{"formula": "monoclinic lanthanum diselenide", "sg": "P21/c", "xc": "r²SCAN", "magnetic moment per formula unit [μB]": 0.00}
{"formula": "orthorhombic Tb2TeS2", "sg": "Immm", "xc": "r²SCAN", "remark": "4f moments left out", "magnetic moment per formula unit [μB]": 0.00}
{"formula": "orthorhombic aluminium tetraoxycarbide", "sg": "Cmc21", "xc": "r²SCAN", "magnetic moment per formula unit [μB]": 0.00}
{"formula": "orthorhombic aluminium oxide hydroxide", "sg": "Pmn21", "xc": "r²SCAN+rVV10", "magnetic moment per formula unit [μB]": 0.00}
{"formula": "triclinic CuFeCl6", "sg": "P-1", "xc": "r²SCAN+U+rVV10", "remark": "the magnetic order is undecided", "magnetic moment per formula unit [μB]": 3.00}
{"formula": "tetragonal Tl2SnTe5", "sg": "I4/mcm", "xc": "r²SCAN+rVV10", "magnetic moment per formula unit [μB]": 0.00}
{"formula": "cubic Mn2NiSn", "sg": "F-43m", "xc": "GGA-PBEsol", "remark": "not the ground state", "magnetic moment per formula unit [μB]": 3.91}
{"formula": "cotunnite-type barium dihydride", "xc": "r²SCAN+rVV10", "magnetic moment per formula unit [μB]": 0.00}
{"formula": "monoclinic Bi5In2O12", "sg": "C2/m", "xc": "r²SCAN", "remark": "the magnetic order is undecided", "magnetic moment per formula unit [μB]": 0.96}
{"formula": "NiRhF6", "sg": "P312", "xc": "HSE", "magnetic moment per formula unit [μB]": 3.00}
{"formula": "tetragonal La6ZnIn", "sg": "I4/mmm", "xc": "r²SCAN", "magnetic moment per formula unit [μB]": 0.00}
{"formula": "CoIrNi2Cu2", "sg": "C2/m", "xc": "r²SCAN", "remark": "another spin order may be lower", "magnetic moment per formula unit [μB]": 3.54}
{"formula": "monoclinic MgMoO", "sg": "Cm", "xc": "r²SCAN", "magnetic moment per formula unit [μB]": 0.00}
{"formula": "cubic Tl3NbSe4", "sg": "I-43m", "xc": "r²SCAN+rVV10", "magnetic moment per formula unit [μB]": 0.00}
{"formula": "orthorhombic SrCaNCl", "sg": "Imma", "xc": "r²SCAN+rVV10", "magnetic moment per formula unit [μB]": 0.00}
{"formula": "cubic Pm3Pd20P6", "sg": "Fm-3m", "xc": "r²SCAN", "remark": "4f moments left out", "magnetic moment per formula unit [μB]": 0.00}